First-principles data

When tetragonal CdSnSeTe (P4mm) is calculated with HSE, the lowest optical phonon at the zone centre (negative if imaginary) is 31.30 cm⁻¹.

When rhombohedral Ta11PtN12 (10-10) (R32) is calculated with r²SCAN, the surface energy is 2.55 J/m2.

We ran r²SCAN+rVV10 on P63mc CdSe(11-20) on Cmcm La3TaO7(110) and found that its work of separation is 0.801 J/m², its shortest distance across is 2.12 Å and its interface dipole is 1.05 eV.

When Cr2S2IBr (Pmm2) (at 300 K) is calculated with r²SCAN+rVV10, the frequency below which heat is carried in 100 nm grains (50%) is 95 cm-1 and the frequency below which heat is carried in 100 nm grains (90%) is 230 cm-1.

We ran SevenNet-0 (machine-learned potential) on tetragonal SnLaAl (I4/mmm) and found that its elastic constant C44 is 17.64 GPa, its Poisson's ratio (Hill average) is 0.347, its longitudinal speed of sound in a polycrystal is 3.984 km/s, its transverse speed of sound in a polycrystal is 1.926 km/s and its elastic Debye temperature is 215.6 K.

When hexagonal AlBO3 (P-62c) is calculated with r²SCAN, the formation energy is -2.94 eV/atom.

We ran PBE0 on orthorhombic Zn5MgGeO8 (Immm) (remark: doubtful: it includes the strain energy of another functional's geometry) and found that its energy of mixing from Mg6GeO8 and Zn6GeO8 in the Fm-3m structure is -0.785 meV/atom.

We ran r²SCAN shifted to the HSE06 gap on hexagonal NaCs2C6N9 (P6_3/m) and found that its refractive index at 589 nm (across c) is 1.53 and its refractive index at 589 nm (along c) is 2.04.

When Pb3Ta/HfO2 is calculated with r²SCAN (remark: a learned potential made the glass), the work function of the parted electrode is 3.871 eV and the unrelaxed work of separation is 0.354 J/m².

When orthorhombic Mo9TiTa2 (Immm) is calculated with PET-OMat-S (machine-learned potential), the bulk modulus is 229 GPa.

We ran r²SCAN+rVV10 on rhombohedral LiO8 (R-3m) and found that its elastic constant (C11) is 39.6 GPa, its elastic constant (C12) is 14.2 GPa, its elastic constant (C13) is 10.5 GPa, its elastic constant (C33) is 61.4 GPa, its elastic constant (C44) is 12.4 GPa and its elastic constant (C14) is 0.5 GPa.

We ran r²SCAN on tetragonal AlAuV2 (I4/mmm) and found that its colour CIELAB (L*) is 77, its colour CIELAB (b*) is -6 and its colour CIELAB (C*) is 6.

When orthorhombic Au2NaAs (Cmcm) is calculated with HSE, the calculated smallest direct gap is 0.968 eV.

We ran r²SCAN+rVV10 with HSE06 band edges on Cl on Se's site in CsTeSe3 (P21/c) (site 4e at 0.35 0.01 0.71, in the growth that favours it most) (remark: further charges may be stable) and found that its formation energy with Fermi level at valence band top (charge +1) is 0.89 eV and its formation energy with Fermi level at valence band top (charge -1) is 1.49 eV.

When Y2CrAlC (P4/mmm) is calculated with r²SCAN + spin-orbit coupling, the orbital moments (spins along a, Cr) is -0.021 μB.

We ran r²SCAN on MoRh2B4 (Immm) (remark: metallic, and in good metals electrons carry most of the heat) and found that its bulk over shear modulus is 2.15, its longitudinal sound speed is 7.64 km/s, its transverse sound speed is 4.09 km/s, its mean sound speed is 4.57 km/s, its Debye temperature is 648 K and its minimum lattice thermal conductivity is 2.0 W/(m K).

We ran r²SCAN shifted to the HSE06 gap on monoclinic FrNbP2O8 (C2/m) and found that its onset of direct absorption at 1 per μm is 4.42 eV, its calculated onset above band gap is 0.20 eV, its onset of direct absorption at 10 per μm is 4.59 eV, its direct absorption at 589 nm is 0.00 per μm and its efficiency of an ideal solar cell 0.5 μm thick by direct absorption is 0.0 %.

When orthorhombic NpGdSe4 (Imm2) is calculated with r²SCAN+rVV10, the states at Fermi level with spin-orbit coupling is 0.48 per eV per atom.

When Fm-3m LaTe(100) on Fd-3m C(100) is calculated with r²SCAN+rVV10, the shortest distance across is 2.37 Å.

We ran GGA-PBEsol on NiAu2Zn (P4mm) and found that its elastic Debye temperature is 201.1 K.

We ran r²SCAN on cubic Mg4P6N12Se (I-43m) and found that its rms displacement along one axis at 0 K (Mg) is 0.052 Å, its rms displacement along one axis at 0 K (P) is 0.037 Å, its rms displacement along one axis at 0 K (N) is 0.051 Å and its rms displacement along one axis at 0 K (Se) is 0.042 Å.

We ran strained cells' stresses (r²SCAN) on hexagonal BePo (P6_3mc) (temperature: 900, bands: hse06, carriers: electrons, doping: 19) and found that its longitudinal modulus, as AMSET was given it is 96 GPa.

We ran PBEsol+DMFT at 600 K with a fixed double counting on monoclinic SnCo3Fe2 (C2/m) and found that its magnetic ions' share of the states at the poorer edge of the gap by DMFT, taken as 0 if there is no gap or a wide band sets it is 0.00 % and its mean lasting moment of the Fe atoms by DMFT is 2.13 μB.

When monazite-type CaSO4 (P2_1/c) (calculated at 600 K) is calculated with r²SCAN, the lattice thermal conductivity is 1.3 W/(m K), the isotopically pure lattice thermal conductivity is 1.3 W/(m K), the lattice thermal conductivity in 100 nm grains is 1.3 W/(m K), the lattice thermal diffusivity is 0.43 mm²/s, the isochoric heat capacity is 3.00 MJ/(m³ K) and the heat capacity weighted anharmonic linewidth percent of frequency is 6.8.

We ran r²SCAN+rVV10 on triclinic C14H13NO6Zn (P-1) and found that its elastic constant (C45) is -5.9 GPa, its elastic constant (C46) is 4.1 GPa and its elastic constant (C56) is -6.2 GPa.

We ran r²SCAN on the 119Sn Mössbauer spectrum of tetragonal Sn4AgCu3La2 (P-4m2) and found that its mean isomer shift against CaSnO3 or SnO2 is 1.85 mm/s.

We ran r²SCAN on trigonal Al6Ga8Zn (P-3) and found that its states at the Fermi level is 0.30 per eV per atom.

We ran r²SCAN on orthorhombic In5YLa6 (Cmmm) and found that its magnetisation is 0.049 T and its spin polarisation at Fermi level is -2 %.

We ran r²SCAN on Ni2InGa2 (P-3m1) and found that its electrons per atom (filled shells, Ga 4s) is 1.1, its band centre from the Fermi level (filled shells, Ga 4s) is -6.78 eV, its electrons per atom (filled shells, Ga 4p) is 2.2 and its band centre from the Fermi level (filled shells, Ga 4p) is -3.78 eV.

We ran r²SCAN on cubic SnHgSrBa (F-43m) and found that its energy above hull is 6 meV/atom, its cohesive energy is 2.63 eV/atom, its density is 6.42 g/cm³ and its formation energy with spin-orbit coupling is -0.751 eV/atom.

When AlGeTe3 (P-31m) is calculated with r²SCAN + spin-orbit coupling (remark: The undoped crystal's own electrons and holes change the coefficient by 10 μV/K or more up to 10¹⁸ per cm³ at 900 K, and the second set's often at heavier doping and lower temperature too. Those values hang on the gap, and on giving electrons and holes the same relaxation time. r2SCAN usually makes a gap too narrow. HSE06 gives these bands a gap of 1.39 eV), the undoped conductivity over relaxation time (a, 600 K) is 0.00014 ×10¹⁸ per Ω m s, the undoped conductivity over relaxation time (a, 900 K) is 0.012 ×10¹⁸ per Ω m s, the undoped conductivity over relaxation time (c, 600 K) is 4.6e-05 ×10¹⁸ per Ω m s and the undoped conductivity over relaxation time (c, 900 K) is 0.0054 ×10¹⁸ per Ω m s.

When orthorhombic WBa3N4 (Pbca) is calculated with HSE, the calculated band gap is 2.93 eV.